Simulation summary

Crystal & Symmetry & Method & Remark & Result \\
\hline
Cs3Cd2PbF9 & P-3m1, No. 164 & r²SCAN & - & cell volume V 291.5 Å³; number of formula units Z 1 \\
Cs3As3P4 & Cm, No. 8 & r²SCAN & - & unit cell volume (Z = 2) 768.6 Å³ \\
P3N3Cl3F3 & Cmc21, No. 36 & r2SCAN+D4 & - & conventional cell volume (48 atoms) 875.0 Å³; volume per atom 18.23 Å³ \\
NiCuH & P4/mmm, No. 123 & r²SCAN & - & cell volume 24.06 Å³; number of formula units Z 1 \\
ScRh3C & Pm-3m & r²SCAN & - & unit cell volume (Z = 1) 67.40 Å³ \\
Li3YBi2 & I-42d & r²SCAN & - & unit cell volume (Z = 4) 669.6 Å³ \\
LaYSi2Te6 & R3 & r2SCAN+rVV10 & - & unit-cell volume (hexagonal axes) 1037 Å³; number of formula units Z 3; volume per atom 34.57 Å³ \\
BiSb3SeTe5 & R3m, No. 160 & PET-MAD-S 1.6+D3(BJ) (machine-learned potential) & - & unit cell volume (hexagonal axes, 30 atoms) 970.4 Å³ \\
Li4HgS3 & C2/m, No. 12 & HSEsol & - & cell volume (Z = 2) 309.9 Å³ \\
NaCeVO5 & C2/c, No. 15 & r²SCAN & - & unit-cell volume (Z = 4) 492.8 Å³ \\
Ag4Zn3 & I4/mmm, No. 139 & r²SCAN & - & unit cell volume (14 atoms) 221.9 Å³; volume per atom 15.85 Å³ \\
C12H18N2O3S & P-1, No. 2 & r2SCAN+rVV10 & - & unit cell volume 633.6 Å³; number of formula units Z 2 \\
Zr3MoZn2 & Cmmm, No. 65 & SevenNet-0 (machine-learned potential) & - & unit cell volume (Z = 2) 225.0 Å³ \\
ordered Mg0.25Hg0.5Zn0.25Te & R3m, No. 160 & PET-MAD-S 1.6 (machine-learned potential) & - & cell volume (hexagonal axes) 645.0 Å³; number of atoms in the cell 24 \\
Mn3Sn & Pm-3m, No. 221 & r²SCAN & not the ground state & volume of the unit cell (4 atoms) 66.72 Å³ \\
Zr2Al & I4/mcm, No. 140 & GGA-PBEsol & - & conventional cell volume (12 atoms) 244.6 Å³ \\
LiNbO3-type MgTiO3 & R3c & r²SCAN & - & cell volume (hexagonal axes) 305.7 Å³; number of formula units Z 6; volume per atom 10.19 Å³ \\
Zr2NiP2 & P63/mmc, No. 194 & r²SCAN & - & cell volume V 160.5 Å³; number of atoms in the cell 10 \\
CuAlSnF7 & P212121, No. 19 & r2SCAN+rVV10 & - & cell volume V 531.2 Å³; number of formula units Z 4; volume per atom 13.28 Å³ \\
Y3Ge7 & Cmmm & PET-MAD-S 1.6 (machine-learned potential) & - & unit-cell volume (Z = 2) 414.0 Å³ \\
Nb3VMo4 & P4/mmm, No. 123 & HSE & - & unit cell volume 126.8 Å³; number of atoms in the cell 8 \\
Cu2HgGeTe2SSe & Cm, No. 8 & PET-MAD-S 1.6 (machine-learned potential) & - & volume of the unit cell (Z = 2) 401.0 Å³ \\
ScTi2CuB5 & P-3m1, No. 164 & r²SCAN & - & volume of the conventional unit cell 180.0 Å³; number of formula units Z 2 \\
OsBeSi & Fdd2, No. 43 & r²SCAN & - & conventional cell volume (Z = 8) 272.2 Å³; volume per atom 11.34 Å³ \\
K2AgIrBr6 & P-3m1, No. 164 & r2SCAN+rVV10 & - & volume of the unit cell 307.9 Å³; number of atoms in the cell 10 \\
AgCuO2 & C2/m, No. 12 & r2SCAN+rVV10 & - & unit cell volume 92.80 Å³; number of formula units Z 2; volume per atom 11.60 Å³ \\
In3NpF7 & Cm, No. 8 & r2SCAN+U & - & unit-cell volume 467.7 Å³; number of formula units Z 2; volume per atom 21.26 Å³ \\
Nb2Mn3Au & P63/mmc, No. 194 & PET-OMat-S (machine-learned potential) & - & unit-cell volume (12 atoms) 173.3 Å³; volume per atom 14.44 Å³ \\
GdO2 & C2/m, No. 12 & SevenNet-l3i5 (machine-learned potential) & - & volume of the conventional unit cell 165.3 Å³; number of atoms in the cell 12; volume per atom 13.78 Å³ \\
Cu2IrO4 & P2/m, No. 10 & r²SCAN & - & cell volume V 760.2 Å³; number of formula units Z 10; volume per atom 10.86 Å³ \\
Co2GeSi & P21, No. 4 & r²SCAN & - & conventional cell volume 90.00 Å³; number of formula units Z 2 \\
Cr2VWMn4 & R-3m, No. 166 & PET-OMAD-S (machine-learned potential) & - & unit-cell volume (hexagonal axes, 24 atoms) 276.7 Å³; volume per atom 11.53 Å³ \\